Simulation summary

- Ti3Sn11O7 [C2/m]: r2SCAN meta-GGA conventional cell volume (84 atoms) 1652 Å³, volume per atom 19.67 Å³
- GdTeCl [P4/nmm, no. 129]: r²SCAN+rVV10 unit cell volume 154.1 Å³, number of atoms in the cell 6, volume per atom 25.68 Å³
- In₅P₂As₃ [Imm2, no. 44]: WC conventional cell volume 551.2 Å³, number of formula units Z 2
- Cd₂KCsAs₂ [P3m1, no. 156]: PET-OMat-S+D3(BJ) (machine-learned potential) unit-cell volume 209.2 Å³, number of formula units Z 1
- Ga₂In₂RbP₂ [Immm, no. 71]: GGA-PBEsol volume of the conventional unit cell (Z = 2) 378.3 Å³
- TiZrGe2O8 [I-4m2]: MACE-MPA-0 (machine-learned potential) cell volume 276.7 Å³, number of formula units Z 2
- Zr₃N₄ [Pnma, no. 62]: r2SCAN meta-GGA unit-cell volume (Z = 4) 347.8 Å³
- W7Mo [C2/m]: GFN1-xTB (tight binding) volume of the conventional unit cell 275.3 Å³, number of formula units Z 2, volume per atom 17.21 Å³
- Au₂B [P6₃/mmc, no. 194]: r2SCAN meta-GGA cell volume (6 atoms) 86.80 Å³
- ScLiRb₂F₆ [Fm3̄m, no. 225]: HSE06 hybrid DFT cell volume 590.0 Å³, number of formula units Z 4
- Cu₂SrS₂ [P3̄m1, no. 164]: PBEsol+D3 cell volume V (5 atoms) 86.94 Å³
- ReWTaTi [F4̄3m, no. 216]: r2SCAN meta-GGA volume of the unit cell (Z = 4) 254.9 Å³